1. Ag2Ca2Y (P4/mbm, #127): r2SCAN meta-GGA resistivity times mean free path along worst axis 41.6 ×10⁻¹⁶ Ω m²
2. Nb2VW (P4/mmm, #123): r2SCAN meta-GGA resistivity times mean free path along worst axis 12.6 ×10⁻¹⁶ Ω m²
3. CuRu2Sc4Zn (R-3m, #166): r2SCAN meta-GGA resistivity times mean free path along worst axis 11.9 ×10⁻¹⁶ Ω m²
4. Au2Ba5 (C2/c, #15): r2SCAN meta-GGA resistivity times mean free path along worst axis 47.2 ×10⁻¹⁶ Ω m², spin polarisation of current 4 %